{"compound": "mercury zinc sulfide (HgZnS₂)", "space_group": "P4̄m2", "system": "(100) face, terminated by HgS over ZnS, from the bulk band edges", "method": "DFT (r2SCAN)", "surface ionization energy [eV]": 6.08}
{"compound": "Rb2TlAs", "space_group": "P21/m", "method": "r²SCAN+rVV10", "bulk over shear modulus": 2.14, "longitudinal sound speed [km/s]": 2.36, "transverse sound speed [km/s]": 1.27, "mean sound speed [km/s]": 1.41, "Debye temperature [K]": 124, "minimum lattice thermal conductivity [W/(m K)]": 0.24}
{"compound": "bismuth scandium selenide (BiScSe₃)", "space_group": "Pnma", "system": "neutral selenium-site vacancy, Se-rich", "method": "r²SCAN+rVV10", "formation energy [eV]": 1.99}
{"compound": "lithium selenide (Li₃Se₄)", "space_group": "P6̄m2", "method": "r²SCAN+D4", "volume [Å³/atom]": 20.7}
{"compound": "inverse spinel magnesium orthotitanate", "space_group": "Imma", "system": "+3% biaxial strain in the (010) plane", "method": "hybrid DFT (HSE06)", "computed band gap [eV]": 4.01}
{"compound": "Hg3VO2F6", "space_group": "C2/m", "method": "r²SCAN+U+rVV10", "nearest neighbours (V–F) [Å]": 1.84, "nearest neighbours (Hg–O) [Å]": 2.08}
{"compound": "O₉Si₃SnSr", "space_group": "P6̄c2", "method": "DFT (r2SCAN)", "gap slope with pressure [meV/GPa]": 51.7, "computed gap slope with log volume [eV]": -6.16, "computed least direct gap slope with log volume [eV]": -6.00, "hydrostatic bulk modulus [GPa]": 119}
{"compound": "Pb3Sn3S2Se4", "space_group": "P-3m1", "method": "DFT (r2SCAN)", "remark": "without LO-TO splitting", "highest zone-center phonon frequency [cm-1]": 228}
{"compound": "TiMo₆ intermetallic", "space_group": "Fmmm", "method": "hybrid DFT (HSE06)", "density of states within about 0.2 eV of the Fermi level [states/eV per atom]": 0.597}
{"compound": "MnPd₁₄Zn intermetallic", "space_group": "Amm2", "method": "DFT (r2SCAN)", "states at the Fermi level [per eV per atom]": 1.06}
{"compound": "lithium barium lanthanum chloride (LiBaLaCl₆)", "space_group": "P3̄1c", "method": "r²SCAN + SOC", "valence spin splitting [meV]": 0.00, "valence spin splitting coefficient α [eV Å]": 0.00, "conduction spin splitting [meV]": 0.00, "conduction spin splitting coefficient α [eV Å]": 0.00}
{"compound": "PSc₃Se₂", "space_group": "C2/m", "method": "hybrid DFT (HSE06)", "computed band gap [eV]": 0.00}
{"compound": "rubidium europium fluoride (RbEu₂F₇)", "space_group": "Cmmm", "method": "DFT (r2SCAN)", "electron density of states mass [m_e]": 25, "effective density of conduction states at 300 K [per cm³]": 3.2e+21, "distance to the next conduction band of its spin [eV]": 0.00, "distance to the conduction bottom of the other spin [eV]": 0.07, "hole density of states mass [m_e]": 26, "effective density of valence states at 300 K [per cm³]": 3.4e+21}
{"compound": "LaBiOSe2", "space_group": "P4/nmm", "system": "Se vacancy, site 2c at 0.25 0.25 0.81, in the growth that favours it most", "method": "r²SCAN+rVV10 with HSE06 band edges", "remark": "further charges may be stable; By its imaginary polar vibration the perfect crystal would distort at 0 K, and these numbers are for the undistorted form", "formation energy with Fermi level at valence band top (charge +2) [eV]": -0.83, "formation energy with Fermi level at valence band top (charge +1) [eV]": 0.18, "formation energy with Fermi level at valence band top (charge 0) [eV]": 1.20}
{"compound": "Y4Zr3O12", "space_group": "P1", "method": "GW (G0W0@r²SCAN)", "computed band gap [eV]": 6.51}
{"compound": "germanium", "space_group": "P4₃2₁2", "system": "n-type carriers", "method": "r²SCAN + SOC", "remark": "The undoped crystal's own electrons and holes change the coefficient by 10 μV/K or more up to 10¹⁸ per cm³ at 900 K, and the second set's often at heavier doping and lower temperature too. Those values hang on the gap, and on giving electrons and holes the same relaxation time. r2SCAN usually makes a gap too narrow. HSE06 gives these bands a gap of 0.93 eV", "Seebeck coefficient at 600 K (doping 1e+18 per cm³) [μV/K]": -446, "Seebeck coefficient at 600 K (doping 1e+19 per cm³) [μV/K]": -261, "Seebeck coefficient at 600 K (doping 1e+20 per cm³) [μV/K]": -144, "Seebeck coefficient at 600 K (doping 1e+21 per cm³) [μV/K]": -99}
{"compound": "Rb3Ni2PaO6", "space_group": "C2/m", "method": "hybrid DFT (HSE06)", "computed band gap [eV]": 4.65}
{"compound": "(Cr₀.₂₅Nb₀.₇₅)₂GaC", "space_group": "P6₃/mmc", "system": "chemically disordered alloy", "method": "DFT (r2SCAN)", "mixing energy [meV/atom]": 38.7, "interaction parameter [eV per shared site]": 0.413, "density [g/cm³]": 7.39, "volume above Vegard's law [%]": 0.8}
{"compound": "La₃Ga₂ intermetallic", "space_group": "I4/mmm", "system": "+1.5% biaxial strain in the (001) plane", "method": "HSEsol", "remark": "without LO-TO splitting", "highest zone-center phonon frequency [cm-1]": 126}
{"compound": "LaGaSe2", "space_group": "Pmc21", "method": "r²SCAN+rVV10 shifted to the HSE06 gap", "computed onset above band gap [eV]": 0.66, "onset of direct absorption at 10 per μm [eV]": 2.16, "direct absorption at 589 nm [per μm]": 8.5, "efficiency of an ideal solar cell 0.5 μm thick by direct absorption [%]": 14.8}
{"compound": "niobium vanadium boride (Nb₂VB₄)", "space_group": "Immm", "method": "DFT (LDA)", "remark": "doubtful: it includes the strain energy of another functional's geometry", "formation energy [eV/atom]": -0.77}
{"compound": "tantalum niobium nickel silicide (TaNbNi₂Si₂)", "space_group": "Pmn2₁", "method": "DFT-PBEsol", "longitudinal speed of sound in a polycrystal [km/s]": 6.277, "transverse speed of sound in a polycrystal [km/s]": 3.342, "elastic Debye temperature [K]": 470.5}
{"compound": "Tl4Ga4Se7Te", "space_group": "P3m1", "method": "HSE06+D3(BJ)", "computed band gap [eV]": 0.29}
{"compound": "gallium aluminum oxide (GaAlO₃)", "space_group": "Pna2₁", "method": "DFT (r2SCAN)", "rms displacement at 298 K (Ga, a) [Å]": 0.061, "rms displacement at 298 K (Ga, b) [Å]": 0.065, "rms displacement at 298 K (Ga, c) [Å]": 0.063, "rms displacement at 298 K (Al, a) [Å]": 0.059, "rms displacement at 298 K (Al, b) [Å]": 0.060, "rms displacement at 298 K (Al, c) [Å]": 0.062}
{"compound": "wolframite-type NiMoO4", "space_group": "P2/c", "system": "+1.2% uniaxial strain along [100]", "method": "r²SCAN+rVV10", "remark": "not the ground state", "net magnetic moment [μB/atom]": 0.33}
{"compound": "scandium iridium indium boride (Sc₂Ir₅InB₂)", "space_group": "P4/mbm", "method": "DFT (r2SCAN)", "interband ε2 (3 eV)": 14, "interband ε2 (5 eV)": 12}
{"compound": "francium rubidium bromide (Fr₃Rb₂Br₅)", "space_group": "C2/m", "method": "r²SCAN+rVV10", "field gradient Vzz (Rb) [×10²¹ V/m²]": 1.06, "field gradient's asymmetry (Rb)": 0.09, "quadrupole coupling size (Rb) [MHz]": 3.43, "highest NQR line (Rb) [MHz]": 1.72}
{"compound": "cubic spinel zinc germanate", "method": "hybrid DFT (HSE06)", "computed band gap [eV]": 3.45, "expt.": "Zn2GeO4 (R-3): band gap 4.9 eV (300 K)"}
{"compound": "Ti2PtAl3", "space_group": "P63/mmc", "method": "DFT (r2SCAN)", "formation energy [eV/atom]": -0.78}
{"compound": "C₂SSc₄Sn", "space_group": "P6̄m2", "method": "DFT (r2SCAN)", "nearest neighbours (Sc–C) [Å]": 2.30, "nearest neighbours (Sc–S) [Å]": 2.64, "nearest neighbours (Sc–Sn) [Å]": 3.17}
{"compound": "BBiLiO₃", "space_group": "P1̄", "method": "DFT (r2SCAN)", "electrons per atom (filled shells, O 2p)": 5.0, "band centre from the valence band top (filled shells, O 2p) [eV]": -4.24}
{"compound": "magnesium platinum phosphide (MgPt₅P)", "space_group": "P4/mmm", "method": "DFT (r2SCAN)", "states at the Fermi level per eV per atom of its element (Pt 5d)": 0.44, "states at the Fermi level per eV per atom of its element (P 3p)": 0.13}